Calculated properties

Compound	Symmetry	measured	Functional	Remark	Formation energy [eV per atom]
YZrFe₄Si₄	P4/mmm, no. 123	-	DFT (r2SCAN)	-	-0.6
Ir₃GaGe₂	P6/mmm, no. 191	-	MACE-MPA-0 (machine-learned potential)	-	-0.2
BaCu2SnSe4	Ama2	-	r²SCAN+rVV10	-	-0.9
Hf₄TiSe₈Te₂	P3m1, no. 156	-	hybrid DFT (HSE06)	doubtful: it includes the strain energy of another functional's geometry	-1.4
LiNiPaSe₃	P2₁/m, no. 11	-	DFT (r2SCAN)	-	-1.2
Ba₂AsCl	R3̄m, no. 166	-	DFT-LDA	-	-1.8
Er5Ni2Te2	Cmcm	-	DFT (r2SCAN)	-	-0.9
SrCaZnS₃	Cmcm, no. 63	-	PET-MAD-S 1.6 (machine-learned potential)	-	-1.9
Au₂SiSb	R3m, no. 160	-	DFT (r2SCAN)	-	0.1
K₂Np₃O₈(TeO₃)₂	P1̄, no. 2	-	DFT (r2SCAN)	-	-2.4
SrGeO₂S	Cmcm, no. 63	-	DFT (r2SCAN)	-	-2.0
MnCo8	I4/mmm	-	DFT (r2SCAN)	-	0.0
VAu₈	I4/mmm, no. 139	-	DFT (r2SCAN)	-	0.0
K₂AuBr₂Cl₂	Cmmm, no. 65	-	DFT (r2SCAN)	-	-1.4
Y5In3	P63/mcm	-	DFT (r2SCAN)	-	-0.5
rock-salt LaS	Fm-3m	formation enthalpy -456 kJ/mol (298 K)	SCAN	-	-2.4